{"compound": "CuZnS2O8", "space_group": "C2/m", "method": "HSE06", "maximum local spin moment [μB]": 0.820}
{"compound": "F₆KOs", "space_group": "R-3", "method": "vdW-DF-cx", "maximum local spin moment [μB]": 2.012}
{"compound": "O₃SrV(010) surface", "space_group": "P2₁/m", "system": "7.9 Å thick film", "method": "PBEsol+U", "maximum local spin moment [μB]": 1.019}
{"compound": "MnO₆RaW", "space_group": "P312", "system": "at 6 GPa", "method": "BEEF-vdW", "maximum local spin moment [μB]": 2.755}
{"compound": "O", "space_group": "P4₂/mnm", "system": "at 4.5 GPa", "method": "mTASK", "maximum local spin moment [μB]": 0.848}
{"compound": "CHo₂N₂O₂", "space_group": "P-3m1", "system": "at 10 GPa", "method": "TASK", "maximum local spin moment [μB]": 3.863}
{"compound": "TiCu7", "space_group": "Fm-3m", "system": "on the lattice of TiIr7", "method": "WC", "remark": "doubtful", "maximum local spin moment [μB]": 0.587}
{"compound": "AuCoNa₂O₄", "space_group": "Amm2", "method": "HSE06", "remark": "not the ground state", "maximum local spin moment [μB]": 1.745}